Simulation summary

r2SCAN+U+rVV10 run on rubidium lithium nickel chloride Rb2LiNiCl6 (#164) finished: highest pure quadrupole resonance frequency of chlorine = 16.3 MHz